Computed values

[r2SCAN+rVV10] monoclinic PdSn2Cl6 (No. 14): volume of the conventional unit cell (Z = 2) = 451.1 Å³
[PET-OMat-S (machine-learned potential)] cubic LiAuPbAl (No. 216): volume of the conventional unit cell (Z = 4) = 338.8 Å³, volume per atom = 21.17 Å³
[hybrid DFT (HSE06)] rhombohedral BaRh2Sb (No. 166): volume of the conventional unit cell (hexagonal axes, Z = 3) = 292.5 Å³
[PET-OMat-S (machine-learned potential)] tetragonal BaIn2Si2 (No. 99): volume of the conventional unit cell (5 atoms) = 163.1 Å³